Simulation summary

DFT-PBE gives wolframite nickel tungstate (remark: in its own antiferromagnetic order) a net magnetic moment μ of 0.00 μB per atom.
r2SCAN+U gives LuTiO3 [Cc] (remark: the magnetic order is undecided) a net magnetic moment μ of 0.07 μB per atom.
DFT-r2SCAN predicts that Nb₃TiS₆ [P6₃22] has a net magnetic moment μ of 0.10 μB per atom.
DFT-r2SCAN predicts that Nb₅N₄ [Cm] has a net magnetic moment μ of 0.00 μB per atom.
r2SCAN+U gives Sr2CrZrO6 [I4/m] a net magnetic moment μ of 0.00 μB per atom.
DFT-r2SCAN predicts that Ag₂RhSc₈ [C2/m] has a net magnetic moment μ of 0.08 μB per atom.
DFT-r2SCAN gives ZrMgY₂ [P4/mmm] a net magnetic moment μ of 0.00 μB per atom.
r2SCAN+rVV10 predicts that Mo₂CrSe₂S₄ [R3m] has a net magnetic moment μ of 0.00 μB per atom.
DFT-r2SCAN predicts that GaCo₅ [Cmmm] has a net magnetic moment μ of 1.51 μB per atom.
DFT-PBEsol predicts that AlCu₂Co₂Ir [Imm2] (external pressure of 12 GPa) has a net magnetic moment μ of 0.40 μB per atom.
DFT-r2SCAN gives SnIn₂Ti [I4/mmm] (remark: the magnetic order is undecided) a net magnetic moment μ of 0.00 μB per atom.
DFT-r2SCAN predicts that Fe3Co4 [I4/mmm] has a net magnetic moment μ of 2.28 μB per atom.
DFT-r2SCAN gives VTaC₂ [R-3m] a net magnetic moment μ of 0.00 μB per atom.
r2SCAN+U predicts that Ba₂VB₂O₆ [C2/m] has a net magnetic moment μ of 0.00 μB per atom.
DFT-r2SCAN predicts that ZnNi₆Co₂ [Immm] has a net magnetic moment μ of 0.81 μB per atom.
r2SCAN+rVV10 predicts that (O2)PtF6 [R-3] has a net magnetic moment μ of 0.00 μB per atom.
DFT (LDA) predicts that V2CoRu [P4/mmm] has a net magnetic moment μ of 0.58 μB per atom.
HISS predicts that Pt₄UB [P6/mmm] (remark: doubtful: the cells may be in different spin or electronic states, so their differences needn't come from the stated change) has a net magnetic moment μ of 0.34 μB per atom.
PBEsol+SOC gives Sn₂Fe₂Ag₄Se₇S [Pm] (external pressure of 2 GPa) a net magnetic moment μ of 0.00 μB per atom.
r2SCAN+rVV10 gives iron monoaluminide [Cmcm] a net magnetic moment μ of 1.05 μB per atom.
r2SCAN+rVV10 gives ordered GeSe₀.₈S₀.₂ [C2/m] a net magnetic moment μ of 0.00 μB per atom.
DFT-r2SCAN gives Cs₂Pu₃O₁₄Te₂ [P-1] a net magnetic moment μ of 0.10 μB per atom.
DFT-r2SCAN gives Si₂HCl [P3m1] a net magnetic moment μ of 0.00 μB per atom.
r2SCAN+rVV10 gives MgRu2Te5 [Pnnm] a net magnetic moment μ of 0.00 μB per atom.
DFT-r2SCAN gives inverse Heusler GaCoFe₂ a net magnetic moment μ of 1.60 μB per atom. Measurements on GaCoFe2 (L2_1, Fm-3m) find a saturation moment per atom of 1.27 μB.
DFT-r2SCAN predicts that Fe₃Mn₂Sb₄ [P4₂/m] has a net magnetic moment μ of 1.62 μB per atom.
HSEsol predicts that CrAsSe₄ [C2/m] (↑↑↓) has a net magnetic moment μ of 0.12 μB per atom.
DFT-PBEsol gives MoZn2Cu [I4/mmm] a net magnetic moment μ of 0.19 μB per atom.
r2SCAN+U gives BiCu₂O₆P [Pnma] a net magnetic moment μ of 0.00 μB per atom.
DFT-PBEsol gives MoSbF₆ [P3] (remark: not the ground state) a net magnetic moment μ of 0.38 μB per atom.
DFT-r2SCAN gives Pd₃TiZr₂ [Cmmm] a net magnetic moment μ of 0.21 μB per atom.
DFT-r2SCAN gives AlCo₃La₃ [Cmcm] a net magnetic moment μ of 0.00 μB per atom.